Computed values

PBEsol gives intermetallic Nb5Mo3 (P4/mmm, No. 123) a ρ(300 K) of 6.6 micro-ohm cm. PBEsol gives Sc2Fe3Si (scandium iron silicide) (P63/mmc, No. 194) a ρ(300 K) of 66.0 micro-ohm cm. r2SCAN predicts that HfCuGe2 (hafnium copper germanide) (P4/nmm, No. 129) has a ρ(300 K) of 21.0 micro-ohm cm. PBEsol gives Hf3TaN4 (hafnium tantalum nitride) (Pmm2, No. 25) (uniaxially strained by +0.75% along [100]) a ρ(300 K) of 18.3 micro-ohm cm.